Simulation summary

Calculations on monoclinic SnTeO$_5$ [C2/c] with PBEsol yield a formation energy from the elements of -1.1 eV atom⁻¹.